r²SCAN gives Ni12SiAs3 (space group P4/mmm) a plasma frequency of 3.07 eV, a rms Fermi velocity of 2.34 ×10⁵ m/s, a resistivity times mean free path of 13.5 ×10⁻¹⁶ Ω m², a lowest plasma frequency of 2.36 eV, a highest plasma frequency of 3.36 eV and a resistivity times mean free path along best axis of 11.0 ×10⁻¹⁶ Ω m².

r²SCAN predicts that Cu3Zn4 (space group P63/m) has a plasma frequency of 8.18 eV, a rms Fermi velocity of 11.1 ×10⁵ m/s, a resistivity times mean free path of 8.53 ×10⁻¹⁶ Ω m², a lowest plasma frequency of 7.65 eV, a highest plasma frequency of 9.14 eV and a resistivity times mean free path along best axis of 7.27 ×10⁻¹⁶ Ω m².

r²SCAN gives Hf₃In (space group I4/mmm) a plasma frequency of 3.66 eV, a rms Fermi velocity of 3.90 ×10⁵ m/s, a resistivity times mean free path of 15.7 ×10⁻¹⁶ Ω m², a lowest plasma frequency of 2.34 eV, a highest plasma frequency of 4.17 eV and a resistivity times mean free path along best axis of 12.5 ×10⁻¹⁶ Ω m².

r²SCAN gives Ni₂CuB (space group C2/m) a plasma frequency of 4.68 eV, a rms Fermi velocity of 4.49 ×10⁵ m/s, a resistivity times mean free path of 10.5 ×10⁻¹⁶ Ω m², a lowest plasma frequency of 3.77 eV, a highest plasma frequency of 5.24 eV and a resistivity times mean free path along best axis of 8.07 ×10⁻¹⁶ Ω m².

r²SCAN gives Ca₆Ag₂Sn₇ (space group C2/m) a plasma frequency of 3.39 eV, a rms Fermi velocity of 6.89 ×10⁵ m/s, a resistivity times mean free path of 32.8 ×10⁻¹⁶ Ω m², a lowest plasma frequency of 0.89 eV, a highest plasma frequency of 4.39 eV and a resistivity times mean free path along best axis of 18.0 ×10⁻¹⁶ Ω m².

r²SCAN predicts that MgPdPt (space group P6₃/mmc) has a plasma frequency of 4.21 eV, a rms Fermi velocity of 4.15 ×10⁵ m/s, a resistivity times mean free path of 13.9 ×10⁻¹⁶ Ω m², a lowest plasma frequency of 3.71 eV, a highest plasma frequency of 5.07 eV and a resistivity times mean free path along best axis of 9.49 ×10⁻¹⁶ Ω m².

r²SCAN gives LaNi₂Cu₃ (space group P6/mmm) a plasma frequency of 3.73 eV, a rms Fermi velocity of 4.89 ×10⁵ m/s, a resistivity times mean free path of 18.5 ×10⁻¹⁶ Ω m², a lowest plasma frequency of 3.55 eV, a highest plasma frequency of 4.06 eV and a resistivity times mean free path along best axis of 16.2 ×10⁻¹⁶ Ω m².

r²SCAN gives SrAu₃Ga₂ (space group C2/m) a plasma frequency of 3.70 eV, a rms Fermi velocity of 5.63 ×10⁵ m/s, a resistivity times mean free path of 21.6 ×10⁻¹⁶ Ω m², a lowest plasma frequency of 2.89 eV, a highest plasma frequency of 4.47 eV and a resistivity times mean free path along best axis of 14.6 ×10⁻¹⁶ Ω m².

r²SCAN predicts that Ag2Ga3Al6 (space group R-3m) has a plasma frequency of 7.95 eV, a rms Fermi velocity of 10.5 ×10⁵ m/s, a resistivity times mean free path of 8.92 ×10⁻¹⁶ Ω m², a lowest plasma frequency of 6.62 eV, a highest plasma frequency of 8.54 eV and a resistivity times mean free path along best axis of 7.78 ×10⁻¹⁶ Ω m².

r²SCAN gives LaMg4 (space group Immm) a plasma frequency of 4.20 eV, a rms Fermi velocity of 5.32 ×10⁵ m/s, a resistivity times mean free path of 15.6 ×10⁻¹⁶ Ω m², a lowest plasma frequency of 3.42 eV, a highest plasma frequency of 5.42 eV and a resistivity times mean free path along best axis of 9.82 ×10⁻¹⁶ Ω m².

r²SCAN predicts that La2ZnGe2 (space group C2/m) has a plasma frequency of 2.05 eV, a rms Fermi velocity of 2.99 ×10⁵ m/s, a resistivity times mean free path of 38.9 ×10⁻¹⁶ Ω m², a lowest plasma frequency of 1.68 eV, a highest plasma frequency of 2.44 eV and a resistivity times mean free path along best axis of 28.6 ×10⁻¹⁶ Ω m².

r²SCAN gives ZrTi₄Co₅ (space group P4/mmm) a plasma frequency of 3.86 eV, a rms Fermi velocity of 3.76 ×10⁵ m/s, a resistivity times mean free path of 13.5 ×10⁻¹⁶ Ω m², a lowest plasma frequency of 2.74 eV, a highest plasma frequency of 4.31 eV and a resistivity times mean free path along best axis of 11.0 ×10⁻¹⁶ Ω m².

r²SCAN predicts that pyrochlore KOs₂O₆ has a plasma frequency of 0.74 eV, a rms Fermi velocity of 1.27 ×10⁵ m/s and a resistivity times mean free path of 124 ×10⁻¹⁶ Ω m².

r²SCAN gives LaCoIn₂ (space group Cmcm) a plasma frequency of 3.04 eV, a rms Fermi velocity of 4.61 ×10⁵ m/s, a resistivity times mean free path of 26.0 ×10⁻¹⁶ Ω m², a lowest plasma frequency of 2.79 eV, a highest plasma frequency of 3.20 eV and a resistivity times mean free path along best axis of 24.5 ×10⁻¹⁶ Ω m².

r²SCAN gives Ag₄BiF₁₀ (space group I4/m) a plasma frequency of 0.62 eV, a rms Fermi velocity of 0.99 ×10⁵ m/s, a resistivity times mean free path of 132 ×10⁻¹⁶ Ω m², a lowest plasma frequency of 0.56 eV, a highest plasma frequency of 0.73 eV and a resistivity times mean free path along best axis of 98.4 ×10⁻¹⁶ Ω m².

r²SCAN predicts that LaCu4Ag8 (space group I4/mmm) has a plasma frequency of 4.38 eV, a rms Fermi velocity of 5.90 ×10⁵ m/s, a resistivity times mean free path of 16.4 ×10⁻¹⁶ Ω m², a lowest plasma frequency of 3.56 eV, a highest plasma frequency of 4.74 eV and a resistivity times mean free path along best axis of 14.5 ×10⁻¹⁶ Ω m².

r2SCAN+rVV10 predicts that Ba₃ZnO (space group Pm3̄m) has a plasma frequency of 1.85 eV, a rms Fermi velocity of 2.94 ×10⁵ m/s and a resistivity times mean free path of 46.4 ×10⁻¹⁶ Ω m².

r²SCAN gives terbium metal (space group P6₃/mmc) a plasma frequency of 2.80 eV, a rms Fermi velocity of 3.15 ×10⁵ m/s, a resistivity times mean free path of 21.2 ×10⁻¹⁶ Ω m², a lowest plasma frequency of 1.49 eV, a highest plasma frequency of 3.27 eV and a resistivity times mean free path along best axis of 16.4 ×10⁻¹⁶ Ω m².

r²SCAN gives Pd₃Pt₃Ga₂ (space group Pmmm) a plasma frequency of 4.43 eV, a rms Fermi velocity of 3.51 ×10⁵ m/s, a resistivity times mean free path of 9.65 ×10⁻¹⁶ Ω m², a lowest plasma frequency of 4.31 eV, a highest plasma frequency of 4.50 eV and a resistivity times mean free path along best axis of 9.36 ×10⁻¹⁶ Ω m².

r²SCAN gives La₂Ni₂Al (space group P4/mbm) a plasma frequency of 3.55 eV, a rms Fermi velocity of 3.77 ×10⁵ m/s, a resistivity times mean free path of 15.8 ×10⁻¹⁶ Ω m², a lowest plasma frequency of 3.24 eV, a highest plasma frequency of 4.11 eV and a resistivity times mean free path along best axis of 12.3 ×10⁻¹⁶ Ω m².

r²SCAN gives Ni2Sb3 (space group R-3c) a plasma frequency of 3.70 eV, a rms Fermi velocity of 4.58 ×10⁵ m/s, a resistivity times mean free path of 17.5 ×10⁻¹⁶ Ω m², a lowest plasma frequency of 3.59 eV, a highest plasma frequency of 3.89 eV and a resistivity times mean free path along best axis of 16.7 ×10⁻¹⁶ Ω m².

r2SCAN+rVV10 gives Tl₅AmS₄ (space group C2/m) a plasma frequency of 0.63 eV, a rms Fermi velocity of 1.44 ×10⁵ m/s, a resistivity times mean free path of 196 ×10⁻¹⁶ Ω m², a lowest plasma frequency of 0.19 eV, a highest plasma frequency of 0.95 eV and a resistivity times mean free path along best axis of 94.0 ×10⁻¹⁶ Ω m².

r²SCAN predicts that Sr₃CuGe₂ (space group Pnma) has a plasma frequency of 1.84 eV, a rms Fermi velocity of 2.47 ×10⁵ m/s, a resistivity times mean free path of 41.3 ×10⁻¹⁶ Ω m², a lowest plasma frequency of 0.63 eV, a highest plasma frequency of 3.03 eV and a resistivity times mean free path along best axis of 16.3 ×10⁻¹⁶ Ω m².

r²SCAN predicts that TmRhIn (space group P6̄2m) has a plasma frequency of 3.29 eV, a rms Fermi velocity of 3.89 ×10⁵ m/s, a resistivity times mean free path of 19.3 ×10⁻¹⁶ Ω m², a lowest plasma frequency of 2.80 eV, a highest plasma frequency of 4.09 eV and a resistivity times mean free path along best axis of 12.8 ×10⁻¹⁶ Ω m².